First-principles data

Formula	Space group	Theory	Remark	Bulk over shear modulus	Longitudinal sound speed [km/s]	Transverse sound speed [km/s]	Mean sound speed [km/s]	Debye temperature [K]	Minimum lattice thermal conductivity [W/(m K)]
intermetallic NbZn$_{12}$	I4/mmm	r2SCAN meta-GGA	metallic, and in good metals electrons carry most of the heat	1.76	5.02	2.85	3.17	390	1.0
intermetallic La$_{2}$CuZn$_{2}$	C2/m	r2SCAN meta-GGA	metallic, and in good metals electrons carry most of the heat	3.09	3.32	1.58	1.78	186	0.44
InTi4S8	R-3m	r2SCAN meta-GGA	metallic, and in good metals electrons carry most of the heat	1.05	4.61	2.98	3.27	351	0.76
intermetallic Y$_{2}$Au$_{4}$Zn$_{5}$	Fmmm	r2SCAN meta-GGA	metallic, and in good metals electrons carry most of the heat	2.45	4.00	2.06	2.30	258	0.64